DFT results

AsGa3N2 in P3m1 by PET-MAD-S 1.6 (machine-learned potential) -> volume of the conventional unit cell 87.73 Å³, number of atoms in the cell 6
B6MgTa2 in P6/mmm by DFT-r2SCAN -> volume of the unit cell (9 atoms) 81.78 Å³
luzonite AlAs4Ga3 by DFT-PBE -> cell volume 189.2 Å³, number of atoms in the cell 8, volume per atom 23.65 Å³
Al2CoSi2 in C2/m by DFT-r2SCAN -> unit-cell volume 278.2 Å³, number of formula units Z 4